Within HSE06, Ru4Sb3AsS4 (P1, #1) is found to have a conventional cell volume of 211.3 Å³, a number of formula units Z of 1 and a volume per atom of 17.61 Å³.
Within rev-vdW-DF2, Ta2Si3C3Sn2 (R3m, #160) is found to have a conventional cell volume (hexagonal axes, Z = 3) of 459.7 Å³ and a volume per atom of 15.32 Å³.
Within MACE-MPA-0+D3(BJ) (machine-learned potential), ZrSiTe (P4/nmm, #129) is found to have a conventional cell volume of 122.2 Å³ and a number of formula units Z of 2.
Within HSE06, In2AlPSb2 (P1, #1) is found to have a conventional cell volume of 177.8 Å³ and a number of atoms in the cell of 6.
Within BLYP, Pt5Pd (P4/mmm, #123) is found to have a conventional cell volume of 99.40 Å³ and a number of atoms in the cell of 6.
Within r2SCAN, Be2SbF7 (C2/m) is found to have a conventional cell volume of 592.0 Å³ and a number of formula units Z of 4.
Within r2SCAN, NaAlTe2 (I4/mcm) is found to have a conventional cell volume of 470.9 Å³ and a number of formula units Z of 4.
Pt3TiO8 (R-3m, #166) was studied in optB86b-vdW, where its conventional cell volume (hexagonal axes, 36 atoms) equals 433.8 Å³ and its volume per atom equals 12.05 Å³.
UCm2O5 (R-3m) was studied in r2SCAN, where its conventional cell volume (hexagonal axes, 24 atoms) equals 347.3 Å³.
Within PBEsol, RuNiSi4 (R-3m, #166) is found to have a conventional cell volume (hexagonal axes, 18 atoms) of 251.4 Å³.
TiVN (P21/c, #14) was studied in SevenNet-l3i5 (machine-learned potential), where its conventional cell volume equals 137.3 Å³ and its number of atoms in the cell equals 12.
Within LDA, RbNaI2O6 (Pm, #6) is found to have a conventional cell volume of 163.1 Å³ and a number of formula units Z of 1.